DFT results

1. Al3IrPt2Zr3 in P-62m, hexagonal: r²SCAN Im ε_inter at ħω = 3 eV 12, Im ε_inter at ħω = 5 eV 9.6
2. CoGeTi in P-62m, hexagonal: r²SCAN number of 4p electrons per germanium atom in filled states 3.3, barycentre of the filled part of the Ge 4p band referenced to the Fermi energy -3.68 eV